Simulation summary

At the r²SCAN+rVV10 level, trigonal WMoSe2S2 (space group P3m1) (at T = 600 K) shows a phonon frequency below which 50% of the heat is carried for a grain size of 100 nm of 101 cm^-1 and a phonon frequency below which 90% of the heat is carried for a grain size of 100 nm of 155 cm^-1.